DFT results

According to r²SCAN, intrinsic part, bands filled at 300 K, Ta12C7N in R3, no. 146 has a spin Hall conductivity (r2SCAN) of -708 ħ/e S/cm and a σSH (r2SCAN, spin ∥ spin current) of 423 ħ/e S/cm.